Calculated properties

CdI2-type silicon(IV) sulfide [P-3m1, trigonal]
functional: r2SCAN+rVV10
depth of the in-gap state of the self-trapped hole: 0.78 eV
self-trapping energy for holes: 0.20 eV

Ge3Te2O12 [R-3]
functional: r2SCAN
depth of the in-gap state of the self-trapped hole: 1.37 eV
self-trapping energy for holes: 0.55 eV
energy level above the VBM of a hole self-trapped on O: 1.37 eV